{"formula": "wolframite-type zinc molybdate", "xc": "AFQMC on cohesion (against r²SCAN)", "AFQMC correction to E_coh [eV per atom]": -0.02}